Computed values

orthorhombic Fe1 Ga6 Ni4 [Immm] / DFT (r2SCAN) / total magnetic moment 0.00 μB/formula unit
tetragonal Fe1 Pd4 [I4/m] / DFT (r2SCAN) / total magnetic moment 4.58 μB/formula unit
tetragonal Ag4 Se5 Te1 [I4/m] / DFT (r2SCAN) / total magnetic moment 0.00 μB/formula unit
orthorhombic O5 Ru1 Ti2 [Pmmm] / r²SCAN+U (remark: the magnetic order is undecided) / total magnetic moment 1.4 μB/formula unit
EuSe2 [I4/mcm] / vdW-DF-cx (remark: in its own antiferromagnetic order) / total magnetic moment 0.00 μB/formula unit
tetragonal Cu2 Mg1 S4 Si1 [I-42m] / r²SCAN+rVV10 / total magnetic moment 0.00 μB/formula unit
ThRhAs [F-43m] / DFT (r2SCAN) / total magnetic moment 0.00 μB/formula unit
cubic Co1 Fe3 Sn4 [Im-3m] / WC (remark: not the ground state) / total magnetic moment 1.79 μB/formula unit
tetragonal Li2 Sr1 Te2 [I4/mmm] / DFT (PBE) / total magnetic moment 0.00 μB/formula unit
orthorhombic Al2 O6 Te1 [Pbcn] / DFT (r2SCAN) / total magnetic moment 0.00 μB/formula unit
triclinic F4 Mn1 O2 Te1 [P-1] / r²SCAN+U / total magnetic moment 0.00 μB/formula unit
chalcopyrite zinc germanium diphosphide / HSE06+D3 / total magnetic moment 0.00 μB/formula unit
NaCl-type chromium(II) telluride / r²SCAN+rVV10 / total magnetic moment 4.0 μB/formula unit
C14 Laves phase NbFe2 [P63/mmc] / TPSS / total magnetic moment 2.02 μB/formula unit
monoclinic S5 Se1 Y4 [C2/m] / DFT (r2SCAN) / total magnetic moment 0.00 μB/formula unit
cotunnite-type strontium dihydride [Pnma] / HSEsol / total magnetic moment 0.00 μB/formula unit
GdCuMnGe2 [I-4m2] / MVS (remark: another spin order may be lower) / total magnetic moment 10.88 μB/formula unit
orthorhombic B2 Ga2 O7 Sr1 [Cmcm] / DFT (r2SCAN) / total magnetic moment 0.00 μB/formula unit
monoclinic Co3 Mo2 Pt4 [C2/m] / DFT (PBEsol) (remark: another spin order may be lower) / total magnetic moment 2.86 μB/formula unit
orthorhombic B4 Eu2 Rh5 [Fmmm] / PBE+U / total magnetic moment 13.76 μB/formula unit
TiNiCo2 [P4/mmm] / WC / total magnetic moment 1.50 μB/formula unit
rhombohedral cobalt metastannate (CoSnO3) [R-3] / DFT (PBE) (remark: other calculations of this phase find no net moment) / total magnetic moment 3.00 μB/formula unit
monoclinic Cd2 Mg2 Se1 Te3 [Cm] / r²SCAN+rVV10 / total magnetic moment 0.00 μB/formula unit
orthorhombic Bi4 Eu1 Mg2 Sr1 [Cmcm] / HSEsol (remark: another spin order may be lower) / total magnetic moment 7.00 μB/formula unit
orthorhombic Al2 Ge1 [Cmcm] / DFT (r2SCAN) / total magnetic moment 0.00 μB/formula unit
trigonal Au2 Bi1 Ca2 Pb1 [P3m1] / DFT (r2SCAN) / total magnetic moment 0.00 μB/formula unit
orthorhombic Ni1 O5 Ti2 [Cmcm] / DFT (PBEsol) (remark: other calculations of this phase find no net moment) / total magnetic moment 2.0 μB/formula unit
cubic Mg1 Ni4 Sn1 [F-43m] / DFT (r2SCAN) / total magnetic moment 0.00 μB/formula unit
hexagonal As3 P2 Ta4 V1 [P63/mmc] / DFT (r2SCAN) / total magnetic moment 0.00 μB/formula unit
rhombohedral C1 Mo1 Tc6 [R-3] / DFT (r2SCAN) / total magnetic moment 0.00 μB/formula unit
rhombohedral Br6 Na3 Sb1 [R-3] / r²SCAN+rVV10 / total magnetic moment 0.00 μB/formula unit
hexagonal Ga1 In1 S1 Se1 [P-6m2] / r²SCAN+rVV10 / total magnetic moment 0.00 μB/formula unit